Simulation summary

When Sr3STe2 (C2/m, #12) is calculated with r²SCAN, the highest Gamma-point phonon wavenumber of the calculated cell is 209.3 cm-1.